Calculated properties

Formula & Space group & System & Theory & Result \\
\hline
NaHg2O2I & P6222 & - & Boltzmann equation in r2SCAN & isotropic average of the lattice thermal conductivity tensor at 300 K (Boltzmann transport, r2SCAN meta-GGA) 2.44 W/m·K \\
Ca3Rh(CN)3 & P63/m & temperature: 300 & Boltzmann equation in r2SCAN & isotropic average of the lattice thermal conductivity tensor at 300 K (Boltzmann transport, r2SCAN meta-GGA) 1.81 W/m·K \\
AlF7Si & No. 74 & temperature: 300 & Boltzmann equation in r2SCAN & isotropic average of the lattice thermal conductivity tensor at 300 K (Boltzmann transport, r2SCAN meta-GGA) 4.62 W/m·K \\
lithium barium lutetium selenide (LiBaLuSe3) & No. 63 & - & Boltzmann equation in r2SCAN+rVV10 & isotropic average of the lattice thermal conductivity tensor at 300 K (Boltzmann transport, r2SCAN meta-GGA) 2.38 W/m·K; wave-like tunneling fraction of the lattice thermal conductivity at 300 K from the Boltzmann transport equation with r2SCAN 4 % \\
strontium bromide (SrBr2) & No. 62 & - & Boltzmann equation in r2SCAN+rVV10 & isotropic average of the lattice thermal conductivity tensor at 300 K (Boltzmann transport, r2SCAN meta-GGA) 1.57 W/m·K \\
TmPtOS2Cl & P-3m1 & - & Boltzmann equation in r2SCAN+rVV10 & isotropic average of the lattice thermal conductivity tensor at 300 K (Boltzmann transport, r2SCAN meta-GGA) 41.99 W/m·K; worst-direction phonon thermal conductivity kph at 300 K (Boltzmann transport, r2SCAN) 0.62 W/m·K; wave-like tunneling fraction of the lattice thermal conductivity at 300 K from the Boltzmann transport equation with r2SCAN 0.0 %; mean relative phonon linewidth at 300 K (dispersion-corrected r2SCAN) 0.5 %; r2SCAN+rVV10 anisotropy ratio (max/min) of the lattice thermal conductivity at 300 K 101.0 \\
rubidium palladium telluride (Rb2Pd3Te4) & No. 70 & temperature: 300 & Boltzmann equation in r2SCAN & isotropic average of the lattice thermal conductivity tensor at 300 K (Boltzmann transport, r2SCAN meta-GGA) 0.50 W/m·K \\
O6SSm2 & No. 15 & temperature: 300 & Boltzmann equation in r2SCAN & isotropic average of the lattice thermal conductivity tensor at 300 K (Boltzmann transport, r2SCAN meta-GGA) 4.27 W/m·K; lattice thermal conductivity along the least conductive direction at 300 K (r2SCAN) 2.67 W/m·K; r2SCAN anisotropy ratio (max/min) of the lattice thermal conductivity κL at 300 K 2.0; mean phonon Γ/ω (r2SCAN, 300 K) 1.5 %; wave-like tunneling fraction of the lattice thermal conductivity at 300 K from the Boltzmann transport equation with r2SCAN 7 % \\
AlSiTe3 & No. 162 & temperature: 300 & Boltzmann equation in r2SCAN+rVV10 & isotropic average of the lattice thermal conductivity tensor at 300 K (Boltzmann transport, r2SCAN meta-GGA) 4.71 W/m·K; worst-direction phonon thermal conductivity kph at 300 K (Boltzmann transport, r2SCAN) 1.13 W/m·K; r2SCAN+rVV10 anisotropy ratio (max/min) of the lattice thermal conductivity at 300 K 5.8; mean relative phonon linewidth at 300 K (dispersion-corrected r2SCAN) 2.0 %; wave-like tunneling fraction of the lattice thermal conductivity at 300 K from the Boltzmann transport equation with r2SCAN 3 % \\
P5S & Imm2 & temperature: 300 & Boltzmann equation in r2SCAN & isotropic average of the lattice thermal conductivity tensor at 300 K (Boltzmann transport, r2SCAN meta-GGA) 8.00 W/m·K \\
AlRh(BO3)2 & R-3 & temperature: 300, grain: 20 & Boltzmann equation in r2SCAN & isotropic average of the lattice thermal conductivity tensor at 300 K (Boltzmann transport, r2SCAN meta-GGA) 43.48 W/m·K; worst-direction phonon thermal conductivity kph at 300 K (Boltzmann transport, r2SCAN) 35.30 W/m·K; ratio of largest to smallest principal lattice thermal conductivity at 300 K from the phonon Boltzmann equation at the r²SCAN level 1.35; average frequency-normalised phonon linewidth at 300 K (Boltzmann transport, r2SCAN) 0.5 %; wave-like tunneling fraction of the lattice thermal conductivity at 300 K from the Boltzmann transport equation with r2SCAN 1 %; r2SCAN lattice thermal conductivity at 300 K for a grain size of 20 nm 10.5 W/m·K \\
B2BaSe4 & No. 97 & temperature: 300 & Boltzmann equation in r2SCAN & isotropic average of the lattice thermal conductivity tensor at 300 K (Boltzmann transport, r2SCAN meta-GGA) 4.63 W/m·K; lattice thermal conductivity along the least conductive direction at 300 K (r2SCAN) 1.80 W/m·K; r2SCAN anisotropy ratio (max/min) of the lattice thermal conductivity κL at 300 K 5.7; mean phonon Γ/ω (r2SCAN, 300 K) 1.5 %; wave-like tunneling fraction of the lattice thermal conductivity at 300 K from the Boltzmann transport equation with r2SCAN 3 % \\
lithium samarium copper arsenide (Li2SmCuAs2) & No. 186 & temperature: 300 & Boltzmann equation in r2SCAN & isotropic average of the lattice thermal conductivity tensor at 300 K (Boltzmann transport, r2SCAN meta-GGA) 4.34 W/m·K; lattice thermal conductivity along the least conductive direction at 300 K (r2SCAN) 2.41 W/m·K; r2SCAN anisotropy ratio (max/min) of the lattice thermal conductivity κL at 300 K 2.2; mean phonon Γ/ω (r2SCAN, 300 K) 2.1 %; wave-like tunneling fraction of the lattice thermal conductivity at 300 K from the Boltzmann transport equation with r2SCAN 2 % \\
holmium copper sulfide (HoCuS2) & No. 62 & temperature: 300 & Boltzmann equation in r2SCAN+rVV10 & isotropic average of the lattice thermal conductivity tensor at 300 K (Boltzmann transport, r2SCAN meta-GGA) 2.32 W/m·K; worst-direction phonon thermal conductivity kph at 300 K (Boltzmann transport, r2SCAN) 1.93 W/m·K; ratio of largest to smallest principal lattice thermal conductivity at 300 K from the phonon Boltzmann equation at the r²SCAN level 1.51; mean relative phonon linewidth at 300 K (dispersion-corrected r2SCAN) 4.0 %; wave-like tunneling fraction of the lattice thermal conductivity at 300 K from r2SCAN with van der Waals corrections 8 % \\
OsS2 & Pnnm & temperature: 300, grain: 50 & Boltzmann equation in r2SCAN & isotropic average of the lattice thermal conductivity tensor at 300 K (Boltzmann transport, r2SCAN meta-GGA) 38.60 W/m·K; r2SCAN lattice thermal conductivity at 300 K for a grain size of 50 nm 13.4 W/m·K \\
IOSm & No. 166 & temperature: 300 & Boltzmann equation in r2SCAN+rVV10 & isotropic average of the lattice thermal conductivity tensor at 300 K (Boltzmann transport, r2SCAN meta-GGA) 8.70 W/m·K; worst-direction phonon thermal conductivity kph at 300 K (Boltzmann transport, r2SCAN) 1.40 W/m·K; r2SCAN+rVV10 anisotropy ratio (max/min) of the lattice thermal conductivity at 300 K 8.8; mean relative phonon linewidth at 300 K (dispersion-corrected r2SCAN) 1.3 %; wave-like tunneling fraction of the lattice thermal conductivity at 300 K from the Boltzmann transport equation with r2SCAN 1 % \\